Sr2CdIrO6 in C2/m / DFT (r2SCAN) / hole effective mass mh* at 23° from the (001) normal 1.9 m₀ / b-axis hole mass mh,b 2.0 m₀ / hole effective mass at 3° from [10−1] 2.9 m₀
Ca4Cu3AuGa2 in Cm / r²SCAN+D4+SOC / electronic density of states near the Fermi level (within about 0.4 eV) 0.467 states/eV per atom / enthalpy of mixing ΔH_mix from the Immm end members Ca2Cu2Ga and Ca2Au2Ga -10.83 meV atom⁻¹
CsAgHfSe3 in P21/m / r²SCAN+rVV10 / convex hull distance ΔE_hull 0.0 meV atom⁻¹ / atomisation energy per atom 4.39 eV/atom / ρ 6.47 g/cc / heat of formation with spin-orbit effects included -1.267 eV/atom
CoPd2Ag in P4/mmm / DFT (r2SCAN) / formation enthalpy -0.01 eV/atom